First-principles data

compound; symmetry; functional; result
tetragonal KIr2Ge2; I4/mmm; r²SCAN; conventional cell volume (10 atoms) 196.8 Å³
orthorhombic Hf2AuNi; Amm2; r²SCAN; "cell volume V 144.5 Å³; number of atoms in the cell 8"